Crystal & Symmetry & Method & Result \\
\hline
Fe₂TlRbCl₈ & C2/m, No. 12 & r2SCAN+U+rVV10 & cell volume (Z = 2) 738.2 Å³; volume per atom 30.76 Å³ \\
Sr2SnS3 & C2/c & SCAN+rVV10 & cell volume 635.9 Å³; number of formula units Z 4 \\
skippenite (Bi2Se2Te) & R-3m & r2SCAN+D3(BJ) & cell volume (hexagonal axes) 462.5 Å³; number of formula units Z 3 \\
Sn₃Sb₄ & P6₃/m, No. 176 & PET-MAD-S 1.6 (machine-learned potential) & cell volume 552.1 Å³; number of formula units Z 2 \\
Pd₂ZrMg & P4/mmm, No. 123 & TM & cell volume 67.72 Å³; number of atoms in the cell 4; volume per atom 16.93 Å³ \\
BeCl₂ & I-43d, No. 220 & DFT-r2SCAN & cell volume (144 atoms) 3457 Å³ \\
InTi₂Ge & P4/mmm, No. 123 & DFT-PBEsol & cell volume 67.33 Å³; number of atoms in the cell 4 \\
MnBr₂Cl & Ama2, No. 40 & rVV10 & cell volume 418.2 Å³; number of formula units Z 4 \\
TcYGeSi & Cmcm, No. 63 & DFT-r2SCAN & cell volume 298.9 Å³; number of atoms in the cell 16 \\
HfURb₂O₆ & Fm-3m, No. 225 & DFT-r2SCAN & cell volume 596.8 Å³; number of formula units Z 4; volume per atom 14.92 Å³ \\
SnS & R3m & r2SCAN+rVV10 & cell volume (hexagonal axes, 6 atoms) 147.2 Å³ \\
Ni₅Fe & P-6m2, No. 187 & DFT (LDA) & cell volume 60.79 Å³; number of atoms in the cell 6 \\
TlSeO₂F & P2₁/m, No. 11 & vdW-DF-cx & cell volume (10 atoms) 196.0 Å³ \\
K4CuO4 & P-421c & DFT-r2SCAN & cell volume 323.1 Å³; number of atoms in the cell 18 \\
In₂BP₃ & I-4m2, No. 119 & DFT-PBEsol & cell volume (12 atoms) 240.2 Å³ \\
La2In5Bi5 & C2/m & r2SCAN+rVV10 & cell volume (Z = 2) 729.6 Å³ \\
HfSrO₃ & R-3c, No. 167 & DFT-HSE06 & cell volume (hexagonal axes) 411.0 Å³; number of formula units Z 6; volume per atom 13.70 Å³ \\
NiTlO₃ & R3c, No. 161 & PET-OMat-S (machine-learned potential) & cell volume (hexagonal axes, Z = 6) 345.3 Å³ \\
PbGe₁₄Si & P3m1, No. 156 & DFT-PBEsol & cell volume (16 atoms) 379.3 Å³ \\
SnZnAl₂N₄ & Pm, No. 6 & PET-OMAD-S (machine-learned potential) & cell volume 95.32 Å³; number of atoms in the cell 8; volume per atom 11.92 Å³ \\
chalcopyrite MgSiN₂ & - & DFT-PBEsol & cell volume (16 atoms) 169.8 Å³ \\
Cu₂CaSrAs₂ & P-3m1, No. 164 & DFT-HSE06 & cell volume (6 atoms) 127.8 Å³ \\
Th3P4-type Nd₃Te₄ & - & RPBE & cell volume 897.7 Å³; number of formula units Z 4 \\
ZnLiKO₂ & C2/m, No. 12 & DFT-r2SCAN & cell volume 254.2 Å³; number of atoms in the cell 20; volume per atom 12.71 Å³ \\
Al2GaP2As & Imm2 & GFN1-xTB (tight binding) & cell volume (12 atoms) 263.0 Å³ \\
Al₂GaHf & Fmmm, No. 69 & DFT-PBEsol & cell volume 269.5 Å³; number of atoms in the cell 16 \\
Hf2W & C2/m & PET-OMat-S (machine-learned potential) & cell volume 240.4 Å³; number of formula units Z 4 \\
AlMgLiF₆ & P4₂nm, No. 102 & DFT-r2SCAN & cell volume (18 atoms) 179.8 Å³ \\
Sc4AuC2Sb & P-6m2 & DFT-r2SCAN & cell volume (8 atoms) 139.0 Å³ \\
Cd₄SeSTe₂ & I-4, No. 82 & SevenNet-l3i5 (machine-learned potential) & cell volume 510.8 Å³; number of formula units Z 2; volume per atom 31.92 Å³ \\
SrZnSi2N4 & I-4 & DFT-r2SCAN & cell volume 189.2 Å³; number of formula units Z 2 \\
Li2PbAl & P4/mmm & PET-OMAD-S (machine-learned potential) & cell volume 73.61 Å³; number of formula units Z 1; volume per atom 18.40 Å³ \\